## Ga4NAs3 in Cm
GGA-PBEsol results
unit cell volume: 310.6 Å³
number of atoms in the cell: 16

## In$_3$Sn$_2$ in P$\bar{3}$m1
SOGGA11 results
cell volume (5 atoms): 147.8 Å³

## TiRuCoP2 in I-4m2
PET-OMat-S (machine-learned potential) results
volume of the conventional unit cell: 132.7 Å³
number of formula units Z: 2

## WC-type MoN in P-6m2
r2SCAN meta-GGA results
unit cell volume (2 atoms): 20.15 Å³

## Cu$_2$Al in Cmc2$_1$
PET-MAD-S 1.6 (machine-learned potential) results
unit cell volume (12 atoms): 153.3 Å³

## La$_2$Ag$_3$Si in Pmm2
r2SCAN meta-GGA results
remark: doubtful: it relaxed to a cell whose proportions differ from the given one's by over 8%
unit cell volume (Z = 1): 148.2 Å³

## Sc2Nb4Zn in I4/mmm
GGA-PBEsol results
unit cell volume: 256.8 Å³
number of formula units Z: 2

## LaMgSi in P4/nmm
r2SCAN meta-GGA results
unit cell volume (Z = 2): 146.1 Å³